intermetallic MgTi2Pd8 in C2/m | r²SCAN | minimum Ti–Pd interatomic distance: 2.60 Å | minimum Mg–Pd interatomic distance: 2.70 Å
yttrium iron carbide (YFeC2) in Cc | r²SCAN | nearest-neighbour C–C distance: 1.41 Å | minimum Fe–C interatomic distance: 1.92 Å | minimum Y–C interatomic distance: 2.59 Å
sodium silver iron chloride (NaAgFeCl5) in C2/c | r²SCAN+U+rVV10 | minimum Fe–Cl interatomic distance: 2.19 Å | minimum Ag–Cl interatomic distance: 2.42 Å | minimum Na–Cl interatomic distance: 2.62 Å
zirconium nickel silicide (ZrNi6Si4) in P-6m2 | r²SCAN | minimum Ni–Si interatomic distance: 2.24 Å | minimum Zr–Si interatomic distance: 2.83 Å
lithium ruthenium oxide (Li3Ru2O6) in C2/m | r²SCAN | minimum Ru–O interatomic distance: 1.96 Å | minimum Li–O interatomic distance: 2.04 Å
intermetallic PrBi in P4/mmm | r²SCAN+rVV10 | minimum Pr–Bi interatomic distance: 3.45 Å
BaSrPdAu in F-43m | r²SCAN | minimum Ba–Au interatomic distance: 3.33 Å | minimum Ba–Pd interatomic distance: 3.33 Å | minimum Sr–Pd interatomic distance: 3.33 Å
barium calcium fluoride (BaCa2F8) in C2/m | r²SCAN | nearest-neighbour F–F distance: 1.48 Å | minimum Ca–F interatomic distance: 2.18 Å | minimum Ba–F interatomic distance: 2.69 Å
Y4SiAs2S in P2/m | r²SCAN | minimum Y–Si interatomic distance: 2.86 Å | minimum Y–As interatomic distance: 2.87 Å | minimum Y–S interatomic distance: 2.88 Å
TaSbSe4 in C2/m | r²SCAN+rVV10 | minimum Ta–Se interatomic distance: 2.56 Å | minimum Sb–Se interatomic distance: 2.78 Å
intermetallic Cu6InAl in Pmm2 | r²SCAN | nearest-neighbour Cu–Cu distance: 2.52 Å | minimum Cu–Al interatomic distance: 2.59 Å | minimum Cu–In interatomic distance: 2.67 Å
K3UF7 in I41/a | r²SCAN+U | minimum U–F interatomic distance: 2.17 Å | minimum K–F interatomic distance: 2.59 Å
Y2Fe2B2CN in P4mm | r²SCAN | minimum B–N interatomic distance: 1.44 Å | minimum B–C interatomic distance: 1.47 Å | minimum Fe–B interatomic distance: 2.21 Å | minimum Y–N interatomic distance: 2.40 Å | minimum Y–C interatomic distance: 2.41 Å
tantalum palladium telluride (Ta2PdTe5) in Cmcm | r²SCAN+rVV10 | minimum Pd–Te interatomic distance: 2.65 Å | minimum Ta–Te interatomic distance: 2.76 Å
gallium bismuth arsenide (Ga2BiAs) in R3m | r²SCAN+rVV10 | minimum Ga–As interatomic distance: 2.45 Å | minimum Ga–Bi interatomic distance: 2.65 Å
intermetallic BaHgSn in P6_3/mmc | r²SCAN | minimum Hg–Sn interatomic distance: 2.85 Å | minimum Ba–Hg interatomic distance: 3.74 Å